Simulation summary

- AgGe2PdSr (space group I-4m2, No. 119), Zn substitutional on Pd, 1 in 5: PET-OMat-S (machine-learned potential) substitution energy 0.53 eV
- vanadium disilicide (VSi2) (space group P3212, No. 153), Pb substitutional on vanadium, 1 in 9: MS-PBEl (remark: doubtful: it includes the strain energy of another functional's geometry) substitution energy 6.87 eV